First-principles data

Crystal; Space group; Method; Remark; Result
MgZrSnO4; Pc; r2SCAN+rVV10; -; unit cell volume (Z = 8) 767.2 Å³
CsAuSn2; No. 63; r²SCAN; -; cell volume V (Z = 4) 533.4 Å³
CsK3Cu3Ag; No. 25; GGA-PBEsol; -; "conventional cell volume 267.1 Å³; number of formula units Z 1"
GaZnAlO4; No. 160; PET-MAD-S 1.6 (machine-learned potential); -; "volume of the conventional unit cell (hexagonal axes) 216.0 Å³; number of atoms in the cell 21"
β′-TiCu4; -; r²SCAN; -; unit cell volume (10 atoms) 123.1 Å³
Li8LaAl4; I4/mmm; GGA-PBE; -; "cell volume V (26 atoms) 490.4 Å³; volume per atom 18.86 Å³"
B2PAs; No. 115; GFN1-xTB (tight binding); -; "unit-cell volume 50.13 Å³; number of formula units Z 1"
ZrRu2; No. 194; SCAN; -; "unit cell volume 194.3 Å³; number of formula units Z 4"
BiGaTeO6; No. 149; HSE; -; "unit-cell volume 115.3 Å³; number of formula units Z 1"
pyrochlore Lu2Hf2O7; No. 227; GGA-PBEsol; -; volume of the conventional unit cell (Z = 8) 1101 Å³
MnGe3S2Te2; R-3m; GGA-PBEsol; -; "cell volume V (hexagonal axes) 517.7 Å³; number of atoms in the cell 24"
RaSrPd2O6; P3m1; GGA-PBEsol; -; "unit cell volume 148.0 Å³; number of formula units Z 1"
Pb7O4(BO3)Br3; No. 15; B3LYP; it relaxed far from the starting structure; "unit cell volume (144 atoms) 3485 Å³; volume per atom 24.20 Å³"
Cu6TiGeTa6O22; R-3; r2SCAN+U; -; conventional cell volume (hexagonal axes, Z = 3) 1219 Å³
Na2SrSnCl6; R3; GGA-PBEsol; -; "volume of the unit cell (hexagonal axes, 30 atoms) 834.6 Å³; volume per atom 27.82 Å³"
AgCNS; No. 58; r²SCAN; -; "cell volume 323.9 Å³; number of formula units Z 4; volume per atom 20.25 Å³"
BaSeO4; Pnma; r²SCAN; -; "conventional cell volume 380.2 Å³; number of atoms in the cell 24"
PON; No. 145; r²SCAN; -; "unit cell volume 100.5 Å³; number of formula units Z 3; volume per atom 11.17 Å³"
Y4O5S; No. 164; HSE; -; "unit cell volume 148.2 Å³; number of formula units Z 1"
Pd4Ag2MgZn; P4/mmm; optB86b-vdW; -; "cell volume V 122.6 Å³; number of formula units Z 1; volume per atom 15.33 Å³"
Al4AsSb3; No. 38; GGA-PBEsol; -; "cell volume 442.5 Å³; number of formula units Z 2"
β-Ti; -; GGA-PBEsol; -; "conventional cell volume 33.00 Å³; number of atoms in the cell 2"
V4MoCAs4; P3m1; GGA-PBE; -; "cell volume V 140.6 Å³; number of atoms in the cell 10"
AlCu; No. 65; PET-OMat-S (machine-learned potential); -; unit cell volume (Z = 2) 55.03 Å³
HgTi4TaF4; No. 160; r2SCAN+rVV10; -; "unit cell volume (hexagonal axes) 447.6 Å³; number of formula units Z 3; volume per atom 14.92 Å³"
Fe14ZnGa; No. 65; r²SCAN; -; unit-cell volume (Z = 2) 381.8 Å³
D019 WCo3; -; PET-OMat-S (machine-learned potential); -; "cell volume V 92.17 Å³; number of atoms in the cell 8"
chalcopyrite ZnSiAs2; I-42d; HSE06+D3; -; "unit-cell volume 332.8 Å³; number of atoms in the cell 16; volume per atom 20.80 Å³"
Mn2AuIn; No. 123; GGA-PBE; -; "unit cell volume 69.12 Å³; number of formula units Z 1"
Lu2Hf5O13; No. 1; r2SCANh; -; "unit cell volume 233.2 Å³; number of atoms in the cell 20"
CaNbIr2Al; No. 22; r2SCAN+SOC; -; "cell volume V 384.7 Å³; number of atoms in the cell 20"
NaLiCr2F8; No. 71; MACE-MPA-0 (machine-learned potential); -; "volume of the conventional unit cell 307.6 Å³; number of formula units Z 2"